DFT results

Calculations on a sheet of PbBrI (space group P3m1, No. 156) (3 layers) with DFT (LDA) yield an energy of cleavage of 0.13 J/m^2.
Calculations on a sheet of BP (space group P6$_{3}$/mmc, No. 194) (2 layers) with rev-vdW-DF2 yield an energy of cleavage of 0.39 J/m^2.
With DFT (LDA), we obtain for a sheet of lead tin oxide (Pb$_{3}$SnO$_{4}$) (space group Pm, No. 6) (2 layers) an energy of cleavage of 0.35 J/m^2.
With PBE+D3(BJ), we obtain for a sheet of tin zinc telluride (SnZnTe$_{2}$) (space group R3m, No. 160) (2 layers) an energy of cleavage of 0.44 J/m^2.
Calculations on a sheet of TiSn$_{2}$SSe$_{5}$ (space group Cm, No. 8) (2 layers) with PBE+D3(BJ) yield an energy of cleavage of 0.39 J/m^2.
With PBE+D3(BJ), we obtain for a sheet of Bi2Te3-type In2Te3 (space group R-3m) (1 layer) an energy of cleavage of 0.54 J/m^2.
Calculations on a sheet of 6H-CdI$_{2}$ (space group P$\bar{3}$m1, No. 164) (4 layers) with PBE+D3(BJ) yield an energy of cleavage of 0.23 J/m^2.
Calculations on a sheet of 3R-MoSSe (2 layers) with DFT (LDA) yield an energy of cleavage of 0.32 J/m^2.
With DFT (LDA), we obtain for a sheet of alpha-TiNBr (space group Pmmn) (2 layers) an energy of cleavage of 0.15 J/m^2.
Calculations on a sheet of γ-GaSe (2 layers) with PBE+D3(BJ) yield an energy of cleavage of 0.31 J/m^2.
Calculations on a sheet of MoTe2 (space group P21/m) (1 layer) with PBE+D3(BJ) yield an energy of cleavage of 0.58 J/m^2.
With rev-vdW-DF2, we obtain for a sheet of alpha-GeSe (1 layer) an energy of cleavage of 0.48 J/m^2.
With optB88-vdW, we obtain for a sheet of hafnium platinum sulfide (HfPtS$_{4}$) (space group P2/m, No. 10) (2 layers) (remark: doubtful: the cells may differ in a second way, such as a distortion that only some of them made, so their differences needn't come from the stated change) an energy of cleavage of 0.33 J/m^2.
Calculations on a sheet of hafnium titanium selenide (HfTiSe$_{4}$) (space group C2/m, No. 12) (1 layer) with r²SCAN+D3(BJ) yield an energy of cleavage of 0.38 J/m^2.
Calculations on a sheet of 1T-HfS$_{2}$ (space group P$\bar{3}$m1, No. 164) (1 layer) with DFT (LDA) yield an energy of cleavage of 0.20 J/m^2.
Calculations on a sheet of GeBi$_{2}$Te$_{4}$ (space group R$\bar{3}$m, No. 166) (2 layers) with r²SCAN+rVV10 yield an energy of cleavage of 0.30 J/m^2.